{"formula": "monoclinic Cs2Ca3Ge8", "sg": "C2/m", "xc": "r²SCAN", "unit cell volume [Å³]": 774.5, "number of formula units Z": 2, "volume per atom [Å³]": 29.79}